DFT results

Task: estimate the HSE06 result for Co2ScSnO6 [R3].
Answer: size of the largest magnetic moment inside any cobalt atomic sphere 2.58 Bohr magnetons

Task: estimate the r²SCAN result for Ca2Cu3AuGa4 [P-4m2].
Answer: wavelength of the dip in reflectivity 720 nm and reflectance R(λ_dip) 71 %